DFT results

## AlHf2Mn2 in P4/mbm, no. 127
r²SCAN results
energy above the convex hull: 129 meV atom⁻¹
energy of cohesion: 4.74 eV per atom
Fermi-level density of states: 0.63 per eV per atom
bare Sommerfeld coefficient: 7.35 mJ/(mol K²)
crystallographic density Dx: 9.42 g/cm^3
ΔEf with SOC: -0.185 eV per atom